Simulation summary

Within vdW-DF3-opt2, LiV3O8 (space group P21/m) is found to have a cell volume of 268.3 Å³, a number of atoms in the cell of 24 and a volume per atom of 11.18 Å³.
Mg2Si2PSbAs2 (space group C2) was studied in DFT (LDA), where its cell volume equals 378.5 Å³, its number of formula units Z equals 2 and its volume per atom equals 23.65 Å³.
Within rev-vdW-DF2, TaSe3 (space group P21/m) is found to have a cell volume of 349.0 Å³ and a number of atoms in the cell of 16.
Ca2O2Cl3 (space group C2/m) was studied in SevenNet-l3i5 (machine-learned potential), where its cell volume (Z = 2) equals 327.1 Å³.
GaAl5SbAs5 (space group P3m1) was studied in GFN1-xTB (tight binding), where its cell volume (12 atoms) equals 271.7 Å³.
Sn4Se5Te3 (space group P3m1) was studied in rVV10, where its cell volume (12 atoms) equals 348.4 Å³.
Within r2SCAN+U, RbZnPuF6 (space group Imma) is found to have a cell volume of 587.2 Å³, a number of atoms in the cell of 36 and a volume per atom of 16.31 Å³.
Li3AuZn (space group C2/c) was studied in DFT-r2SCAN, where its cell volume (Z = 4) equals 298.7 Å³.
Ga2Al2PAs3 (space group Fmm2) was studied in PET-OMat-S (machine-learned potential), where its cell volume equals 733.5 Å³ and its number of atoms in the cell equals 32.
NaPdAu (space group Imma) was studied in DFT-r2SCAN, where its cell volume equals 227.8 Å³ and its number of formula units Z equals 4.
AcP (space group P63/mmc) was studied in DFT-r2SCAN, where its cell volume (Z = 8) equals 504.8 Å³.
MgZnO2 (space group Pmn21) was studied in DFT (LDA), where its cell volume equals 92.58 Å³ and its number of atoms in the cell equals 8.
RbNaScF5 (space group C2/c) was studied in DFT-r2SCAN, where its cell volume equals 547.8 Å³ and its number of formula units Z equals 4.
Within DFT-r2SCAN, SrAl2S4 (space group I422) is found to have a cell volume of 331.1 Å³, a number of atoms in the cell of 14 and a volume per atom of 23.65 Å³.
Within DFT-PBEsol, Y3CrC3 (space group Cmcm) is found to have a cell volume of 439.9 Å³ and a number of atoms in the cell of 28.
TaMnNi (space group Imma) was studied in DFT-r2SCAN, where its cell volume (12 atoms) equals 161.2 Å³.
SrAgTeCl (space group P4/nmm) was studied in DFT-r2SCAN, where its cell volume (Z = 2) equals 215.9 Å³.
Within DFT-PBEsol, ZrTa2C3 (space group Immm) is found to have a cell volume (Z = 2) of 137.4 Å³.
Within DFT-HSE06, AgScTe2 (space group P63mc) is found to have a cell volume (8 atoms) of 234.4 Å³ and a volume per atom of 29.30 Å³.
GeGaSbTe4 (space group I-4m2) was studied in DFT (LDA), where its cell volume equals 404.9 Å³ and its number of formula units Z equals 2.
SrGa3 (space group Pm-3m) was studied in PBE+D3(BJ), where its cell volume equals 89.12 Å³, its number of formula units Z equals 1 and its volume per atom equals 22.28 Å³.
In5AlSb6 (space group R3) was studied in DFT-PBEsol, where its cell volume (hexagonal axes) equals 1210 Å³, its number of formula units Z equals 3 and its volume per atom equals 33.60 Å³.
Within DFT-PBEsol, wurtzite CdS is found to have a cell volume of 98.82 Å³, a number of formula units Z of 2 and a volume per atom of 24.70 Å³.
TaNbC (space group P3m1) was studied in DFT-PBE, where its cell volume (3 atoms) equals 42.16 Å³.